Computed values

According to r²SCAN+rVV10, the Pa-Al compound Pa3Al in No. 221 (partner: Al(001), face: (1 0 0)) has a r2SCAN+rVV10 work of adhesion W_ad with Al(001) of 2.84 J/m² and a r2SCAN+rVV10 wetting ratio with Al(001) of 1.16.